[r2SCAN+rVV10] cubic Al4LuLa (space group No. 216): α_V/3 at 300 K (r2SCAN, full QHA) = 12.1 10⁻⁶/K, absolute ratio of negative- to positive-Grüneisen mode contributions to thermal expansion at 300 K, calculated with vdW-corrected r²SCAN = 0.00 %